Simulation summary

Mg3NF3 (Pm-3m), holes; HSE06 + spin-orbit coupling; Seebeck coefficient at 900 K (doping 1e+18 per cm³): 842 μV/K; Seebeck coefficient at 900 K (doping 1e+19 per cm³): 644 μV/K; Seebeck coefficient at 900 K (doping 1e+20 per cm³): 446 μV/K; Seebeck coefficient at 900 K (doping 1e+21 per cm³): 257 μV/K